Simulation summary

| Crystal | Space group | Case | Theory | Result |
|---|---|---|---|---|
| rhodium tetrafluoride (RhF₄) | #43 | at 300 K | DFT-r2SCAN | 50% thermal conductivity accumulation frequency at 100 nm grain size 57 cm-1; 90% thermal conductivity accumulation frequency at 100 nm grain size 137 cm-1 |
| rhodium(III) sulfate (Rh₂(SO₄)₃) | #148 | at 600 K | DFT-r2SCAN | 50% thermal conductivity accumulation frequency at 100 nm grain size 60 cm-1 |
| CuAl₅Se₈ | #5 | at 600 K | DFT-r2SCAN | 50% thermal conductivity accumulation frequency at 100 nm grain size 45 cm-1; 90% thermal conductivity accumulation frequency at 100 nm grain size 105 cm-1 |
| Ba₂GeSe₄ | #40 | at 300 K | r²SCAN+rVV10 | 50% thermal conductivity accumulation frequency at 100 nm grain size 31 cm-1; 90% thermal conductivity accumulation frequency at 100 nm grain size 106 cm-1 |
| AgCoPdO4 | Imma | at 300 K | r²SCAN+U | 50% thermal conductivity accumulation frequency at 100 nm grain size 169 cm-1; 90% thermal conductivity accumulation frequency at 100 nm grain size 328 cm-1 |
| WMo₃Se₄S₄ | #156 | at 300 K | r²SCAN+rVV10 | 50% thermal conductivity accumulation frequency at 100 nm grain size 106 cm-1; 90% thermal conductivity accumulation frequency at 100 nm grain size 169 cm-1 |
| delafossite CuFeO2 | R-3m | at 300 K | r²SCAN+U | 50% thermal conductivity accumulation frequency at 100 nm grain size 123 cm-1; 90% thermal conductivity accumulation frequency at 100 nm grain size 262 cm-1 |
| CaTi₂O₅ | #55 | at 300 K | DFT-r2SCAN | 50% thermal conductivity accumulation frequency at 100 nm grain size 91 cm-1; 90% thermal conductivity accumulation frequency at 100 nm grain size 340 cm-1 |
| KAuO2 | Pmmm | at 300 K | DFT-r2SCAN | 50% thermal conductivity accumulation frequency at 100 nm grain size 100 cm-1; 90% thermal conductivity accumulation frequency at 100 nm grain size 245 cm-1 |
| LaScTe₃ | #62 | at 600 K | r²SCAN+rVV10 | 50% thermal conductivity accumulation frequency at 100 nm grain size 38 cm-1; 90% thermal conductivity accumulation frequency at 100 nm grain size 129 cm-1 |
| MnSnSb2O8 | Cmmm | at 600 K | r²SCAN+U | 50% thermal conductivity accumulation frequency at 100 nm grain size 108 cm-1; 90% thermal conductivity accumulation frequency at 100 nm grain size 269 cm-1 |
| Sr₃CaS₄ | #65 | at 300 K | r²SCAN+rVV10 | 50% thermal conductivity accumulation frequency at 100 nm grain size 85 cm-1; 90% thermal conductivity accumulation frequency at 100 nm grain size 165 cm-1 |